Computed values

With r²SCAN+U, we obtain for BiMnSbO₆ (P4₂nm) a magnitude of the Mn spin magnetic moment with spin-orbit coupling of 3.85 Bohr magnetons.
Calculations on ZrFe4Sn (F-43m) with DFT (r2SCAN) yield a magnitude of the Zr spin magnetic moment with spin-orbit coupling of 0.65 Bohr magnetons, a magnitude of the Fe spin magnetic moment with spin-orbit coupling of 2.78 Bohr magnetons and a total spin magnetic moment with spin-orbit coupling of 9.71 μB per formula unit.
Calculations on RuAuZn₂ (P4/mmm) with DFT (r2SCAN) yield a magnitude of the Ru spin magnetic moment with spin-orbit coupling of 0.27 Bohr magnetons and a total spin magnetic moment with spin-orbit coupling of 0.29 μB per formula unit.
Calculations on Cs₂Ac₂NpS₆ (C2/m) with r²SCAN+rVV10 yield a magnitude of the Np spin magnetic moment with spin-orbit coupling of 2.79 Bohr magnetons and a total spin magnetic moment with spin-orbit coupling of 2.87 μB per formula unit.
Calculations on FrAm(SeO₄)₂ (P1̄) with DFT (r2SCAN) yield a magnitude of the Am spin magnetic moment with spin-orbit coupling of 5.25 Bohr magnetons and a total spin magnetic moment with spin-orbit coupling of 5.84 μB per formula unit.
Calculations on Np(HF2)F4 (C2/m) with r²SCAN+rVV10 yield a magnitude of the Np spin magnetic moment with spin-orbit coupling of 1.62 Bohr magnetons and a total spin magnetic moment with spin-orbit coupling of 1.88 μB per formula unit.
With DFT (r2SCAN), we obtain for MgPd₁₂Au₃ (P4/mmm) a magnitude of the Pd spin magnetic moment with spin-orbit coupling of 0.06 Bohr magnetons and a total spin magnetic moment with spin-orbit coupling of 0.67 μB per formula unit.
Calculations on Ti₆WCo₅ (Cmmm) with DFT (r2SCAN) yield a magnitude of the Ti spin magnetic moment with spin-orbit coupling of 0.34 Bohr magnetons, a magnitude of the Co spin magnetic moment with spin-orbit coupling of 1.30 Bohr magnetons and a total spin magnetic moment with spin-orbit coupling of 2.87 μB per formula unit.